Calculated properties

A (110)-oriented surface of spiroffite (Mn2O8Te3) was studied in r2SCAN+rVV10, where its surface ionization energy equals 4.69 eV.